- amorphous La2O3, C on O's site, mean over sites: HSE06 hybrid DFT (remark: this method missed its lab check; a learned potential made the glass) vertical level above valence band (charge +2 to +1) 4.13 eV, vertical level below conduction band (charge +2 to +1) 0.64 eV, vertical level above valence band (charge +1 to +2) 1.98 eV, vertical level below conduction band (charge +1 to +2) 2.79 eV, vertical level above valence band (charge +1 to 0) 4.52 eV, vertical level below conduction band (charge +1 to 0) 0.26 eV
- non-crystalline Mg14.29Al28.57O57.14, copper interstitial, site-averaged: HSE06 hybrid DFT (remark: this method missed its lab check; a learned potential made the glass; only 2 of 6 sites gave a value) vertical level above valence band (charge +2 to +3) -1.49 eV, vertical level below conduction band (charge +2 to +3) 6.56 eV
- non-crystalline Hf12.5Al25O62.5, lanthanum at the hafnium position, site-averaged: HSE06 hybrid DFT (remark: this method missed its lab check; a learned potential made the glass; only 1 of 6 sites gave a value) vertical level above valence band (charge -1 to 0) 0.05 eV, vertical level below conduction band (charge -1 to 0) 5.46 eV
- non-crystalline Zr33.33O66.67, germanium at the zirconium position, site-averaged: HSE06 hybrid DFT (remark: this method missed its lab check; a learned potential made the glass; only 3 of 6 sites gave a value) vertical level above valence band (charge +1 to 0) 2.48 eV, vertical level below conduction band (charge +1 to 0) 2.65 eV
- amorphous InGaZnO4, Pb on Ga's site, mean over sites: HSE06 hybrid DFT (remark: this method missed its lab check; a learned potential made the glass; often inside a band) vertical level above valence band (charge 0 to -1) 2.79 eV, vertical level below conduction band (charge 0 to -1) -0.10 eV
- non-crystalline Sr20Ti20O60, indium at the titanium position, site-averaged: HSE06 hybrid DFT (remark: this method missed its lab check; a learned potential made the glass; only 2 of 6 sites gave a value) vertical level above valence band (charge -1 to 0) 0.05 eV, vertical level below conduction band (charge -1 to 0) 4.85 eV, vertical level above valence band (charge -2 to -3) 4.28 eV, vertical level below conduction band (charge -2 to -3) 0.70 eV
- non-crystalline Si42.86N57.14, cerium at the silicon position, site-averaged: HSE06 hybrid DFT (remark: this method missed its lab check in oxides; a learned potential made the glass; only 1 of 6 sites gave a value) vertical level above valence band (charge 0 to +1) 0.08 eV, vertical level below conduction band (charge 0 to +1) 4.35 eV
- non-crystalline Hf16.67Si16.67O66.67, antimony at the hafnium position, site-averaged: HSE06 hybrid DFT (remark: this method missed its lab check; a learned potential made the glass) vertical level above valence band (charge +1 to 0) 4.63 eV, vertical level below conduction band (charge +1 to 0) 1.31 eV, vertical level above valence band (charge 0 to +1) 1.00 eV, vertical level below conduction band (charge 0 to +1) 4.94 eV, vertical level above valence band (charge 0 to -1) 3.78 eV, vertical level below conduction band (charge 0 to -1) 2.16 eV
- amorphous Al2SiO5, F on O's site, mean over sites: HSE06 hybrid DFT (remark: this method missed its lab check; a learned potential made the glass; HSE06 spreads holes too much in silica; only 3 of 6 sites gave a value) vertical level above valence band (charge 0 to +1) 1.20 eV, vertical level below conduction band (charge 0 to +1) 4.54 eV, vertical level above valence band (charge 0 to -1) 5.91 eV, vertical level below conduction band (charge 0 to -1) -0.17 eV
- non-crystalline Si40N40O20, iron at the silicon position, site-averaged: HSE06 hybrid DFT (remark: this method missed its lab check in oxides; a learned potential made the glass; only 3 of 6 sites gave a value) vertical level above valence band (charge -1 to 0) 0.27 eV, vertical level below conduction band (charge -1 to 0) 4.52 eV
- non-crystalline Zr16.67Si16.67O66.67, hafnium at the zirconium position, site-averaged: HSE06 hybrid DFT (remark: this method missed its lab check; a learned potential made the glass; only 1 of 6 sites gave a value) vertical level above valence band (charge 0 to +1) -0.40 eV, vertical level below conduction band (charge 0 to +1) 5.89 eV